Computed values

With vdW-DF2, we obtain for HfCu$_4$Zn in F-43m, No. 216 a unit-cell volume (Z = 4) of 359.7 Å³. Calculations on YPt$_2$Au in P4/mmm, No. 123 with DFT (r2SCAN) yield a unit-cell volume (Z = 1) of 71.28 Å³. With DFT (r2SCAN), we obtain for RaPdO$_2$ in Cmcm, No. 63 a unit-cell volume of 298.4 Å³ and a number of formula units Z of 4. With DFT-PBE, we obtain for Tm$_2$RhSn$_2$ in C2/m, No. 12 a unit-cell volume (Z = 4) of 471.8 Å³. With HSE06+D3, we obtain for CClN in Pmmn, No. 59 a unit-cell volume (Z = 2) of 129.0 Å³. With DFT (r2SCAN), we obtain for Sr$_2$CaZr$_3$N$_6$ in C2/m, No. 12 a unit-cell volume (24 atoms) of 340.3 Å³. With PET-MAD-S 1.6 (machine-learned potential), we obtain for NbRu4Al3 in P4/mmm a unit-cell volume (Z = 1) of 111.4 Å³. Calculations on In$_2$Sb$_2$S$_3$Te$_3$ in Pm, No. 6 with r2SCAN+D3(BJ) yield a unit-cell volume of 274.9 Å³ and a number of formula units Z of 1. With DFT (LDA), we obtain for NiCu$_3$ in C2/m, No. 12 a unit-cell volume (Z = 2) of 84.94 Å³. With DFT (r2SCAN), we obtain for LiTi$_2$N$_3$ in C2/m, No. 12 a unit-cell volume (Z = 4) of 223.9 Å³. Calculations on Ce2Pd21Si6 in Fm-3m with DFT (r2SCAN) yield a unit-cell volume (Z = 4) of 1815 Å³. With r2SCAN+rVV10, we obtain for Ag$_3$Al$_5$S$_9$ in Cc, No. 9 a unit-cell volume of 1427 Å³, a number of formula units Z of 4 and a volume per atom of 20.99 Å³. Calculations on Sr$_2$UNiO$_6$ in Fm-3m, No. 225 with DFT-PBEsol yield a unit-cell volume (Z = 4) of 533.7 Å³ and a volume per atom of 13.34 Å³. Calculations on Ga$_6$AlSb$_7$ in R3m, No. 160 with PET-MAD-S 1.6 (machine-learned potential) yield a unit-cell volume (hexagonal axes, 42 atoms) of 1218 Å³. Calculations on InTaF$_6$ in Fm-3m, No. 225 with DFT (r2SCAN) yield a unit-cell volume (Z = 4) of 822.4 Å³. With MACE-MPA-0+D3(BJ) (machine-learned potential), we obtain for InSb$_3$SeTe$_5$ in Cm, No. 8 a unit-cell volume (Z = 2) of 617.4 Å³ and a volume per atom of 30.87 Å³. With PBE+D3(BJ), we obtain for TaMo$_3$S$_8$ in P-6m2, No. 187 a unit-cell volume (12 atoms) of 211.6 Å³. Calculations on Cu$_2$FeRh$_3$O$_7$ in R3m, No. 160 with r2SCAN+U yield a unit-cell volume (hexagonal axes) of 448.5 Å³ and a number of formula units Z of 3. Calculations on NaNbN2 in R-3m with DFT (LDA) yield a unit-cell volume (hexagonal axes, Z = 3) of 138.3 Å³. With PET-MAD-S 1.6 (machine-learned potential), we obtain for SnSi4C5 in R3m a unit-cell volume (hexagonal axes) of 344.5 Å³ and a number of formula units Z of 3. With DFT-PBEsol, we obtain for SrGaSi in P-6m2, No. 187 a unit-cell volume of 69.54 Å³ and a number of atoms in the cell of 3. Calculations on PtSn$_4$ in Ccce, No. 68 with revTPSS yield a unit-cell volume of 465.7 Å³ and a number of atoms in the cell of 20. With PET-MAD-S 1.6 (machine-learned potential), we obtain for HfSiO$_4$ in I4$_1$/amd, No. 141 a unit-cell volume of 258.8 Å³, a number of formula units Z of 4 and a volume per atom of 10.78 Å³. Calculations on LiRh2B2 in C2/c with DFT (r2SCAN) yield a unit-cell volume (20 atoms) of 275.6 Å³.